Calculated properties

Task: estimate the PBEsol result for Sr2PtZn in No. 160.
Answer: lowest zone-centre optic mode frequency (negative when imaginary) 76.20 cm⁻¹, phonon contribution to the basal-plane electrical resistivity at room temperature 16.85 μΩ-cm, c-axis electron-phonon resistivity at room temperature 18.39 μΩ-cm, electron-phonon mass enhancement parameter λ 0.198 and electronic MFP λe (T = 300 K) 12.90 nm

Q: What does PBEsol give for AuCu4Ag in No. 216 (cell parameters taken from AuCu4In)?
A: The lowest zone-centre optic mode frequency (negative when imaginary) is 63.23 cm⁻¹.